Computed values

* tetragonal Hf$_{2}$FeZn (space group P4/mmm): r2SCAN shear modulus μ 60.4 GPa, modulus of elasticity 156 GPa, transverse contraction ratio 0.30, volumetric mass density 11.8 g/cc, bulk modulus 128 GPa, universal anisotropy index A^U 0.05
* AlSbO4 (space group I41md): r2SCAN shear modulus μ 131 GPa, modulus of elasticity 328 GPa, transverse contraction ratio 0.25, volumetric mass density 5.76 g/cc, bulk modulus 219 GPa, universal anisotropy index A^U 0.96
* tetragonal Y$_{2}$NiPt$_{4}$Al$_{3}$ (space group P$\bar{4}$m2): r2SCAN shear modulus μ 40.2 GPa, modulus of elasticity 110 GPa, transverse contraction ratio 0.37, volumetric mass density 10.3 g/cc, bulk modulus 145 GPa, universal anisotropy index A^U 0.65
* orthorhombic Hf$_{2}$TiN$_{3}$ (space group Immm): r2SCAN shear modulus μ 171 GPa, modulus of elasticity 422 GPa, transverse contraction ratio 0.23, volumetric mass density 11.2 g/cc, bulk modulus 260 GPa, universal anisotropy index A^U 0.27
* hexagonal Sc$_{3}$Ru$_{3}$GeP$_{2}$ (space group P$\bar{6}$2m): r2SCAN shear modulus μ 98.7 GPa, modulus of elasticity 250 GPa, transverse contraction ratio 0.27, volumetric mass density 6.87 g/cc, bulk modulus 179 GPa, universal anisotropy index A^U 0.03
* TmCoIn5 (space group P4/mmm): r2SCAN shear modulus μ 39.4 GPa, modulus of elasticity 101 GPa, transverse contraction ratio 0.29, volumetric mass density 8.80 g/cc, bulk modulus 78.8 GPa, universal anisotropy index A^U 0.08
* tetragonal Y$_{8}$Sn$_{5}$P (space group I$\bar{4}$): r2SCAN shear modulus μ 33.7 GPa, modulus of elasticity 86.2 GPa, transverse contraction ratio 0.28, volumetric mass density 5.74 g/cc, bulk modulus 64.3 GPa, universal anisotropy index A^U 0.46
* rhombohedral Sr$_{2}$MnAuTe$_{2}$F$_{3}$ (space group R$\bar{3}$m): r²SCAN+rVV10 shear modulus μ 18 GPa, modulus of elasticity 49 GPa